Calculated properties

Calculations on a (010) slab of calciborite (B2CaO4) (O termination above Ca, from the bulk band edges) with r²SCAN yield a surface electron affinity χ of 0.08 eV.

Calculations on a (10-10)-cut slab of AgCs2I6La (about 7 Å thick, with Br for the outermost I) with HSE06 yield an electron affinity χ of 2.01 eV.

With HSE06, we obtain for a BaO4Sr2Zn(130) slab [Cmcm] (a half-occupied layer of Zn termination above Ba, from the bulk band edges) a surface electron affinity χ of 0.12 eV.

Calculations on a BiO4Y(001) slab [P2/c] (8.2 Å film) with HSE06 yield a surface electron affinity χ of 5.50 eV.